Pr5As4S [I4/m]
functional: r2SCAN
energy of formation: -1.91 eV/atom